Calculated properties

Nb2VCu2 (Fmmm) was studied in PBEsol (remark: doubtful: it relaxed to a cell whose proportions differ from the given one's by over 8%), where its cell volume V equals 285.7 Å³, its number of formula units Z equals 4 and its volume per atom equals 14.28 Å³.

Within MACE-MPA-0+D3(BJ) (machine-learned potential), sulfur (S) (C222_1, orthorhombic) (remark: doubtful: it relaxed to a cell whose proportions differ from the given one's by over 8%) is found to have a unit cell volume (8 atoms) of 210.5 Å³.

Within PBE+D3(BJ), Pt2HfSe6 (P-3m1, trigonal) is found to have a unit cell volume of 193.7 Å³, a number of atoms in the cell of 9 and a volume per atom of 21.53 Å³.

Sn5GaCo3 (C2/m, monoclinic) was studied in r2SCAN, where its cell volume (Z = 4) equals 740.9 Å³.

Within LDA, PdPtGeSi (Pmn2_1, orthorhombic) is found to have a cell volume (8 atoms) of 121.6 Å³.

Within r2SCAN+U, Ni3HfO5 (P-1) is found to have a conventional cell volume of 741.6 Å³ and a number of atoms in the cell of 72.

Within r2SCAN, ZrCu2O3 (P-1, triclinic) is found to have a unit cell volume of 685.8 Å³ and a number of formula units Z of 10.

Within PBEsol, NiLaO3 (P4/mbm, tetragonal) (remark: doubtful) is found to have a cell volume of 109.0 Å³, a number of formula units Z of 2 and a volume per atom of 10.90 Å³.